crystal	symmetry	case	method	γ [mJ/(mol K²)]
hexagonal Zr3CoAl3Sn2(10-10) surface	P-62m	12.1 Å thick film	PBEsol+DMFT	16.857
hexagonal MoAs	P-6m2	with the lattice vectors of MoP	PBEsol+DMFT	2.058
MgFe6Ge4	-	(0001) film, about 13 Å thick (on the ordered crystal's own axes), with Sn for the outermost Ge	PBEsol+DMFT	224.9
trigonal PtCo4Pd	P3m1	-	PBEsol+DMFT	115.14
rhombohedral Ag3CuBr8	R-3m	pressurized to 4 GPa	PBEsol+DMFT	11.86
tetragonal SrCa2LaNi	P4/mmm	(100) plane strained biaxially by -2.25%	PBEsol+DMFT	7.850
Fe3GaGe2	Cmmm	-	PBEsol+DMFT	131.10
VAu	P4/mmm	-	PBEsol+DMFT	11.350